formula	space group	system	method	lowest Γ-point phonon frequency excluding acoustic modes (imaginary reported as negative) [1/cm]
AlScIn₂N₄	I4̄m2	-	MACE-MPA-0 (machine-learned potential)	-214.0
β′-AuZn	-	+1% strain applied along the [111] axis	DFT (PBE)	145.8
HfVNb₂N₄	P6̄m2	-	PET-MAD-S 1.6 (machine-learned potential)	121.0
Fe₃PtNi₈	Pmmm	-	PET-OMat-S (machine-learned potential)	93.73
BaAlGeH	P3m1	pressure: 4 GPa	PET-MAD-S 1.6 (machine-learned potential)	125.9
HfZrN₂	P4/mmm	-	MACE-MPA-0 (machine-learned potential)	113.8
Li₂GeN₂	I4/mmm	-	PET-MAD-S 1.6 (machine-learned potential)	187.1
hcp Mg	P63/mmc	+1% biaxial strain in the (0001) plane	EAM (force field)	114.5